Simulation summary

According to r²SCAN, ZrWMn (space group Imma) has a N(EF) of 0.52 per eV per atom. According to r²SCAN, the Cu-Ag compound CuAg5 (space group Cm) has a N(EF) of 0.26 per eV per atom. At the r²SCAN level, the La-Au-Zn compound LaAu3Zn2 (space group Cmcm) shows a N(EF) of 0.37 per eV per atom. At the r²SCAN level, ZrNiIrIn (space group F-43m) shows a N(EF) of 0.16 per eV per atom. At the r²SCAN level, the Nb-Zn-Al compound NbZnAl2 (space group I-4m2) shows a N(EF) of 0.35 per eV per atom. According to r²SCAN, barium zinc aluminum silicide (BaZn2AlSi) (space group Imm2) has a N(EF) of 0.27 per eV per atom. At the r²SCAN level, Y4PdAg (space group F-43m) shows a N(EF) of 0.84 per eV per atom. According to r2SCAN+rVV10, barium palladium antimonide (Ba2Pd5Sb4) (space group Fmmm) has a N(EF) of 0.35 per eV per atom. According to r²SCAN, TaMnGaC (space group P63mc) has a N(EF) of 0.21 per eV per atom. At the r²SCAN level, Ca3Ag2 (space group P4/mbm) shows a N(EF) of 0.78 per eV per atom. At the r²SCAN level, WFeCo (space group Imma) shows a N(EF) of 1.11 per eV per atom. According to r²SCAN, the Zn-Al compound Zn5Al7 (space group Pmm2) has a N(EF) of 0.33 per eV per atom. At the r²SCAN level, the Hf-Fe-Zn compound HfFe6Zn6 (space group Immm) shows a N(EF) of 0.53 per eV per atom. At the r²SCAN level, AuInGa2 (space group P21/m) shows a N(EF) of 0.32 per eV per atom. According to r²SCAN, the La-Mg-Ag-Ga compound La2MgAg4Ga3 (space group P-4m2) has a N(EF) of 0.69 per eV per atom. At the r²SCAN level, PuWB3 (space group P21/m) shows a N(EF) of 0.41 per eV per atom. At the r2SCAN+rVV10 level, silver gold telluride (Ag3AuTe2) (space group Ibam) shows a N(EF) of 0.098 per eV per atom. At the r²SCAN level, Y6VO12 (space group R-3) shows a N(EF) of 0.45 per eV per atom. According to r²SCAN, SmRhIn2 (space group Cmcm) has a N(EF) of 0.53 per eV per atom. According to r²SCAN, strontium platinum germanide (Sr2Pt3Ge) (space group R-3m) has a N(EF) of 0.50 per eV per atom. According to r2SCAN+rVV10, barium scandium bismuth phosphide (Ba2Sc2Bi2P) (space group I4/mmm) has a N(EF) of 0.84 per eV per atom. At the r²SCAN level, TiAsTe (space group Immm) shows a N(EF) of 0.12 per eV per atom. According to r2SCAN+rVV10, Y5GeSe5 (space group C2/m) has a N(EF) of 0.20 per eV per atom. According to r²SCAN, Y3Ga8 (space group C2/m) has a N(EF) of 0.23 per eV per atom.